Calculated properties

r²SCAN+U+rVV10 predicts that Fr2NiI4 in P2_1/m has a maximum integrated spin magnetization within an atomic sphere of 1.59 μB. DFT-r2SCAN gives HfRh6Sb in P4/mmm (remark: metallic, and in good metals electrons carry most of the heat) a K/μ of 2.10, a longitudinal sound velocity vL of 5.48 km/s, a transverse wave speed cT of 2.96 km/s, a Debye velocity of 3.30 km/s, a Debye temperature of 398 K and a κph,min of 1.0 W/(m K).